Calculated properties

[DFT (r2SCAN)] U3Ni6Si2 in Im-3m: volume of the unit cell = 636.7 Å³, number of atoms in the cell = 44, volume per atom = 14.47 Å³